Computed values

Formula	Symmetry	Method	Remark	Total spin moment [μB/formula unit]
β-niobium monohydride	-	r²SCAN	-	0.00
VSbSe$_{4}$	C2/m, no. 12	r2SCAN+rVV10	-	0.00
ZnLi$_{2}$GeSe$_{4}$	I$\bar{4}$, no. 82	r2SCAN+rVV10	-	0.00
FeBrF2	C2221	r2SCAN+U	-	0.00
Au$_{4}$Rh$_{2}$Co$_{2}$Mn$_{5}$Si	Cmmm, no. 65	r²SCAN	-	0.00
CoNbP	Pnma, no. 62	r²SCAN	-	0.76
CoAg	Cmmm	r²SCAN	another spin order may be lower	1.93
FeTa$_{4}$P	P4/mcc, no. 124	r²SCAN	the magnetic order is undecided	0.00